Simulation summary

Formula, Space group, Functional, Result
MnTa2W3, R-3m, GGA-PBEsol, "unit-cell volume (hexagonal axes, 18 atoms) 287.5 Å³"
Na2S, Pnma, r2SCAN meta-GGA, cell volume V (Z = 4) 253.6 Å³; volume per atom 21.13 Å³
BaGeSr, F-43m, MS2, unit cell volume (12 atoms) 483.2 Å³; volume per atom 40.26 Å³
clinopyroxene MgGeO3, C2/c, r2SCAN meta-GGA, volume of the unit cell (40 atoms) 434.8 Å³
CdLa2S4, Fd-3m, SevenNet-0 (machine-learned potential), volume of the conventional unit cell (Z = 8) 1649 Å³
CoGaNiTa, P42/mmc, GGA-PBEsol, cell volume V 102.2 Å³; number of atoms in the cell 8; volume per atom 12.77 Å³
BaCl4Zn, Pbcn, r2SCAN+rVV10, cell volume 669.6 Å³; number of formula units Z 4
Li2MoO4, R-3, BEEF-vdW, cell volume (hexagonal axes) 1784 Å³; number of formula units Z 18
Mg4Pd3Zn, R-3m, HSE06 hybrid DFT, "unit cell volume (hexagonal axes, Z = 3) 391.7 Å³; volume per atom 16.32 Å³"
O6ScSr2Ta, Pmm2, PET-OMat-S (machine-learned potential), cell volume V (Z = 1) 136.8 Å³
Ba2BiLiSr2Te3, P63/mmc, r2SCAN+rVV10, cell volume V (Z = 2) 669.4 Å³
C49 HfSi2, -, GGA-PBEsol, volume of the conventional unit cell (12 atoms) 191.8 Å³; volume per atom 15.99 Å³
MoSi8TaW2, P2/m, r2SCAN meta-GGA, volume of the unit cell (Z = 1) 164.1 Å³
Al2As3In2N, Amm2, PET-OMAD-S (machine-learned potential), unit cell volume (16 atoms) 347.5 Å³
CsAl3F10, C2/m, r2SCAN+rVV10, cell volume V (Z = 8) 1435 Å³; volume per atom 12.81 Å³
AlAu2, Cmc21, r2SCAN meta-GGA, cell volume (24 atoms) 402.8 Å³
BaLa2O5Pd, P4/mbm, r2SCAN meta-GGA, unit cell volume 281.7 Å³; number of formula units Z 2
CV3, Pmmn, r2SCAN meta-GGA, unit-cell volume (8 atoms) 92.43 Å³; volume per atom 11.55 Å³
Sc6Zr3SO2, C2/m, DFT-LDA, unit cell volume 425.0 Å³; number of atoms in the cell 24
wurtzite CdO, P63mc, SevenNet-0 (machine-learned potential), cell volume V (4 atoms) 68.11 Å³; volume per atom 17.03 Å³
CoMnO6Ti2, R3, rigid-ion Morse (force field), "unit-cell volume (hexagonal axes, Z = 3) 316.2 Å³; volume per atom 10.54 Å³"
GeNi2Sc, P63/mmc, r2SCAN meta-GGA, unit cell volume 113.0 Å³; number of formula units Z 2; volume per atom 14.12 Å³
Al3CuRu2, P4/nmm, r2SCAN+SOC, unit cell volume 157.5 Å³; number of atoms in the cell 12
CsK2Na4RbSe4, I4mm, optB88-vdW, volume of the conventional unit cell 730.3 Å³; number of formula units Z 2